[DFT-r2SCAN] SnZn₂Ni₉ (P4/mmm): interband ε2 (3 eV) = 8.6, interband ε2 (5 eV) = 7.6